DFT results

GGA-PBEsol run on In5As3Sb2 in #12 finished: unit-cell volume = 490.6 Å³, number of formula units Z = 2
r2SCAN+rVV10 run on PZT 50/50 (Pb2ZrTiO6) in #107 (remark: doubtful: it relaxed to a cell whose proportions differ from the given one's by over 8%) finished: cell volume (20 atoms) = 267.8 Å³